Calculated properties

Formula & Symmetry & System & Method & Softest optical mode frequency at q = 0 (negative if unstable) [cm⁻¹] \\
\hline
Li$_5$InO$_4$ (lithium indium oxide) & P2/m & - & SevenNet-l3i5 (machine-learned potential) & 121.4 \\
MgZr$_3$N$_4$ (magnesium zirconium nitride) & Pm-3m & - & PET-OMat-S (machine-learned potential) & 186.9 \\
FeGa$_2$Si (iron gallium silicide) & P6$_3$/mmc & -1.2% isotropic strain within the (0001) plane & HSE06 hybrid DFT & 107.5 \\
Mg2CdI6 & C2/m & - & HSE06+D3 & 34.10 \\